We ran HSE06 + spin-orbit coupling on AlAs/Zn0.25Mg0.75S on GaAs(110) and found that its hole barrier from the first layer into the second is 1.990 eV, its calculated first layer's gap is 1.969 eV and its calculated second layer's gap is 3.978 eV.